{"formula": "AgSrF4", "sg": "No. 140", "xc": "r2SCAN meta-GGA", "cell volume V [Å³]": 368.9, "number of atoms in the cell": 24}
{"formula": "HfIr2Si", "sg": "No. 63", "xc": "r2SCAN meta-GGA", "cell volume V [Å³]": 245.0, "number of formula units Z": 4, "volume per atom [Å³]": 15.31}
{"formula": "FrZnCmTe3", "sg": "No. 63", "xc": "r²SCAN+rVV10", "cell volume V [Å³]": 894.2, "number of atoms in the cell": 24}
{"formula": "Na2H4O2BrI", "sg": "No. 25", "xc": "r²SCAN+D3(BJ)-ATM", "cell volume V (10 atoms) [Å³]": 169.7}